Computed values

Task: estimate the revTPSS result for rhombohedral Os2Ir3 intermetallic in R-3m.
Answer: unit-cell volume (hexagonal axes, 15 atoms) 209.6 Å³ and volume per atom 13.97 Å³

Q: What does PET-OMat-S (machine-learned potential) give for rhombohedral gold tin antimonide (AuSn2Sb) in R-3m?
A: The unit-cell volume (hexagonal axes) is 318.1 Å³, the number of formula units Z is 3 and the volume per atom is 26.51 Å³.

Q: What does DFT (r2SCAN) give for orthorhombic SnGe2SiO8 in Pmm2?
A: The unit-cell volume is 231.8 Å³, the number of atoms in the cell is 24 and the volume per atom is 9.657 Å³.

Q: What does r²SCAN+rVV10 give for monoclinic SnGeS3 in P2_1/c?
A: The unit-cell volume (20 atoms) is 488.5 Å³.

Q: What does DFT (r2SCAN) give for RbBeBr3 in Cmc21?
A: The unit-cell volume (Z = 4) is 636.4 Å³ and the volume per atom is 31.82 Å³.

Q: What does r²SCAN+rVV10 give for monoclinic C2H4O2N2 in P2_1/c?
A: The unit-cell volume (Z = 2) is 171.0 Å³.

Task: estimate the PET-MAD-S 1.6 (machine-learned potential) result for rhombohedral Ge2HfN4 in R3m.
Answer: unit-cell volume (hexagonal axes) 465.7 Å³ and number of atoms in the cell 42

Q: What does DFT (PBE) give for hexagonal Ti3Co3GeSi2 in P-62m?
A: The unit-cell volume (9 atoms) is 119.7 Å³ and the volume per atom is 13.30 Å³.

Q: What does rev-vdW-DF2 give for monoclinic InAl2GaTeSe3 in Cm?
A: The unit-cell volume is 453.1 Å³, the number of formula units Z is 2 and the volume per atom is 28.32 Å³.

Task: estimate the DFT (r2SCAN) result for tetragonal rubidium indium telluride (RbInTe2) in I4/mcm.
Answer: unit-cell volume 599.0 Å³ and number of atoms in the cell 16

Task: estimate the vdW-DF2 result for cubic BaTiO3 in Pm-3m.
Answer: unit-cell volume (Z = 1) 69.00 Å³

Q: What does r²SCAN+rVV10 give for tetragonal cesium yttrium telluride (CsYTe4) in P4/mcc?
A: The unit-cell volume (Z = 2) is 427.3 Å³.

Task: estimate the DFT (r2SCAN) result for rhombohedral Pb3CdSe2Te2 in R3m.
Answer: unit-cell volume (hexagonal axes) 727.6 Å³ and number of atoms in the cell 24

Task: estimate the r²SCAN+rVV10 result for orthorhombic YTeSeS in Cmcm.
Answer: unit-cell volume 387.8 Å³, number of atoms in the cell 16 and volume per atom 24.24 Å³

Task: estimate the TM result for tetragonal yttrium titanium carbide (YTiC) in P4/nmm.
Answer: unit-cell volume 104.6 Å³ and number of atoms in the cell 6

Task: estimate the DFT (r2SCAN) result for W3FeB3 in Cmcm.
Answer: unit-cell volume (28 atoms) 289.2 Å³ and volume per atom 10.33 Å³

Q: What does PET-OMat-S (machine-learned potential) give for orthorhombic manganese diantimonide (MnSb2) in Pnnm?
A: The unit-cell volume is 125.3 Å³ and the number of atoms in the cell is 6.

Task: estimate the DFT (PBEsol) result for tetragonal lanthanum cobalt copper antimonide (La2CoCuSb4) in P-4m2.
Answer: unit-cell volume (Z = 1) 190.2 Å³

Task: estimate the DFT (PBEsol) result for tetragonal K2TeBr4 in I4/mmm.
Answer: unit-cell volume (Z = 2) 491.2 Å³ and volume per atom 35.09 Å³

Task: estimate the PBEsol+D3 result for antifluorite dilithium oxide.
Answer: unit-cell volume 94.44 Å³ and number of formula units Z 4

Task: estimate the DFT (PBEsol) result for tetragonal VTaMoMn intermetallic in P4_2/mmc.
Answer: unit-cell volume (Z = 2) 112.7 Å³

Task: estimate the DFT (r2SCAN) result for BaIrGeH in P3m1.
Answer: unit-cell volume 82.64 Å³ and number of formula units Z 1

Task: estimate the DFT (PBEsol) result for monoclinic hafnium titanium iridium silicide (Hf2Ti5IrSi8) in Pm.
Answer: unit-cell volume (16 atoms) 238.2 Å³ and volume per atom 14.89 Å³

Task: estimate the r²SCAN+D3(BJ) result for trigonal Ga4Al4Te3SeS4 in P3m1.
Answer: unit-cell volume 404.9 Å³ and number of formula units Z 1